Simulation summary

ZrPdH3 [#63] by r2SCAN -> unit cell volume (Z = 4) 181.0 Å³
Ti2Cu3Ga [#123] by rVV10 -> unit cell volume (Z = 1) 87.19 Å³, volume per atom 14.53 Å³